Simulation summary

DFT-r2SCAN gives FeCoPt2 (P4/mmm) a volume of the conventional unit cell of 54.60 Å³, a number of formula units Z of 1 and a volume per atom of 13.65 Å³.
DFT-r2SCAN gives Sc3Hf2N (P63/mmc) a volume of the conventional unit cell (12 atoms) of 239.3 Å³.
r2SCAN+U predicts that Lu3Cu2FeO7 (P3m1) has a volume of the conventional unit cell (Z = 1) of 177.1 Å³.
DFT-PBEsol gives In2PAs (P-4m2) a volume of the conventional unit cell of 107.0 Å³, a number of formula units Z of 1 and a volume per atom of 26.74 Å³.
MACE-MPA-0 (machine-learned potential) predicts that MnZn3Se4 (P-42m) has a volume of the conventional unit cell (Z = 1) of 193.2 Å³ and a volume per atom of 24.15 Å³.
EAM (force field) gives Co2PdPt2 (C2/m) a volume of the conventional unit cell (10 atoms) of 132.7 Å³ and a volume per atom of 13.27 Å³.
DFT-PBE predicts that Ti2Ni2PtSi (P21/m) has a volume of the conventional unit cell of 168.7 Å³ and a number of formula units Z of 2.
r2SCAN+rVV10 predicts that Ba2CuScO4 (P4/mmm) has a volume of the conventional unit cell (8 atoms) of 134.2 Å³.
r2SCAN+rVV10 predicts that 1T-platinum diselenide has a volume of the conventional unit cell (Z = 1) of 63.48 Å³.
MACE-MPA-0 (machine-learned potential) gives SrTiF6 (R-3m) a volume of the conventional unit cell (hexagonal axes) of 332.4 Å³ and a number of formula units Z of 3.
SevenNet-l3i5 (machine-learned potential) gives chalcopyrite magnesium silicon nitride (I-42d) a volume of the conventional unit cell of 172.9 Å³, a number of atoms in the cell of 16 and a volume per atom of 10.80 Å³.
rVV10 gives Co2Te (Cmcm) a volume of the conventional unit cell of 218.5 Å³, a number of atoms in the cell of 12 and a volume per atom of 18.21 Å³.